DFT results

Cd2 Tm1 in P6/mmm; r2SCAN meta-GGA; interband ε2 (3 eV) 12; interband ε2 (5 eV) 6.1
Ge7 La3 Ni2 in Cmmm; r2SCAN meta-GGA; interband ε2 (3 eV) 15; interband ε2 (5 eV) 9.0
Au2 In1 Sr5 in I4/mcm; r2SCAN meta-GGA; interband ε2 (0.5 eV) 61; interband ε2 (0.75 eV) 36; interband ε2 (1 eV) 29; interband ε2 (1.25 eV) 21; interband ε2 (1.5 eV) 16; interband ε2 (2 eV) 12
Nb1 Ni4 Zn3 in R-3m; r2SCAN meta-GGA; interband ε2 (0.5 eV) 63; interband ε2 (0.75 eV) 47; interband ε2 (1 eV) 28; interband ε2 (1.25 eV) 21; interband ε2 (1.5 eV) 23; interband ε2 (2 eV) 35
Al in Im-3m; r2SCAN meta-GGA; interband ε2 (3 eV) 2.8; interband ε2 (5 eV) 0.55
Cu1 Pt5 Zn6 in Cmmm; r2SCAN meta-GGA; interband ε2 (3 eV) 9.2; interband ε2 (5 eV) 6.7
ordered YCu₂Ga₀.₅Al₁.₅ in P-4m2; r2SCAN meta-GGA; interband ε2 (0.5 eV) 64; interband ε2 (0.75 eV) 37; interband ε2 (1 eV) 28; interband ε2 (1.25 eV) 18; interband ε2 (1.5 eV) 16; interband ε2 (2 eV) 6.2
Zn in R-3m; r2SCAN meta-GGA; interband ε2 (0.5 eV) 12; interband ε2 (0.75 eV) 3.0; interband ε2 (1 eV) 1.2; interband ε2 (1.25 eV) 3.5; interband ε2 (1.5 eV) 32; interband ε2 (2 eV) 51
In11 La3 Pd1 in P4/mmm; r2SCAN meta-GGA; interband ε2 (0.5 eV) 77; interband ε2 (0.75 eV) 53; interband ε2 (1 eV) 45; interband ε2 (1.25 eV) 40; interband ε2 (1.5 eV) 34; interband ε2 (2 eV) 24
Mg6Pt2Ag in P-3m1; r2SCAN meta-GGA; interband ε2 (0.5 eV) 74; interband ε2 (0.75 eV) 46; interband ε2 (1 eV) 23; interband ε2 (1.25 eV) 15; interband ε2 (1.5 eV) 13; interband ε2 (2 eV) 12
ZrAgZnSn in Pmmm; r2SCAN meta-GGA; interband ε2 (3 eV) 14; interband ε2 (5 eV) 10
Mg1 Pt6 W1 in Fm-3m; r2SCAN meta-GGA; interband ε2 (3 eV) 19; interband ε2 (5 eV) 7.1